First-principles data

At the DFT-PBEsol level, Bi2Se3 [P31c] shows a volume of the unit cell of 571.4 Å³, a number of formula units Z of 4 and a volume per atom of 28.57 Å³. At the DFT-PBEsol level, rhombohedral Y$_{2}$Co$_{3}$Ge [R-3m, No. 166] shows a volume of the unit cell (hexagonal axes, Z = 3) of 272.1 Å³. According to EAM (force field), Cu3Al [Pmmn] has a unit cell volume (Z = 2) of 99.43 Å³ and a volume per atom of 12.43 Å³. According to DFT-PBE, trigonal SiGe [P3m1, No. 156] has a cell volume of 132.0 Å³ and a number of formula units Z of 3. At the DFT-r2SCAN level, trigonal In$_{3}$Te$_{2}$ [P-3m1, No. 164] shows a unit-cell volume of 163.8 Å³ and a number of atoms in the cell of 5. According to DFT-r2SCAN, tetragonal Mn$_{8}$FeGe [P4/nmm, No. 129] has a unit cell volume of 276.6 Å³ and a number of formula units Z of 2. According to r2SCAN+D3(BJ)-ATM, tetragonal K$_{2}$Ga$_{3}$ [I4/mmm, No. 139] has a unit-cell volume of 535.0 Å³ and a number of formula units Z of 4. According to DFT-PBEsol, tetragonal CoLaScO$_{4}$ [I4mm, No. 107] has a volume of the conventional unit cell (14 atoms) of 159.6 Å³. At the DFT-HSE06 level, tetragonal Au$_{2}$AgCuIn$_{2}$ [P-4m2, No. 115] shows a unit cell volume (Z = 1) of 128.0 Å³. At the r2SCAN+rVV10 level, tetragonal UNiSbN [P4/nmm, No. 129] shows a unit cell volume (8 atoms) of 135.0 Å³. At the DFT-r2SCAN level, orthorhombic Ba$_{2}$VN$_{3}$ [Cmce, No. 64] shows a volume of the conventional unit cell of 885.6 Å³ and a number of formula units Z of 8. According to DFT-r2SCAN, orthorhombic Ti$_{2}$RhIr$_{5}$ [Pbam, No. 55] has a unit cell volume of 227.5 Å³ and a number of atoms in the cell of 16. At the HISS level, monoclinic Sr$_{2}$Ca$_{2}$Mg$_{2}$As$_{3}$P [Cm, No. 8] shows a cell volume V (20 atoms) of 522.0 Å³. According to DFT-r2SCAN, hexagonal Ca$_{2}$Au$_{2}$AsP [P-6m2, No. 187] has a cell volume (6 atoms) of 129.7 Å³. According to DFT-HSE06, WC-type WN has a volume of the conventional unit cell (Z = 1) of 20.07 Å³ and a volume per atom of 10.03 Å³. According to DFT-r2SCAN, tetragonal BaPdSi$_{3}$ [I4mm, No. 107] has a cell volume V (10 atoms) of 199.5 Å³ and a volume per atom of 19.95 Å³.